Computed values

RuRhCaO6 in P-31c / r2SCAN / conventional cell volume: 226.8 Å³ / number of atoms in the cell: 18
Ti4NiS8 in C2/m / r2SCAN / conventional cell volume: 458.9 Å³ / number of formula units Z: 2